Simulation summary

DFT-LDA run on Cs2AlH3F2 (Amm2) finished: unit-cell volume = 291.7 Å³, number of atoms in the cell = 16, volume per atom = 18.23 Å³
optB88-vdW run on BAlNP (Pmm2) finished: unit-cell volume (Z = 1) = 45.34 Å³, volume per atom = 11.33 Å³
PBEsol+D3 run on zinc selenide finished: unit-cell volume (8 atoms) = 173.2 Å³, volume per atom = 21.65 Å³
r2SCAN meta-GGA run on La2SbTe (R3m) finished: unit-cell volume (hexagonal axes, 12 atoms) = 422.9 Å³
r2SCAN meta-GGA run on MnFeGe (P-3m1) finished: unit-cell volume = 78.78 Å³, number of formula units Z = 2, volume per atom = 13.13 Å³
DFT (PBE) run on Y3NiB5C2 (Cmcm) finished: unit-cell volume (Z = 4) = 486.2 Å³
PET-MAD-S 1.6 (machine-learned potential) run on AgAuAl2S4 (I-4) finished: unit-cell volume = 337.1 Å³, number of atoms in the cell = 16, volume per atom = 21.07 Å³
r2SCAN+U run on Sr2CoRhO6 (P-1) finished: unit-cell volume (Z = 4) = 489.6 Å³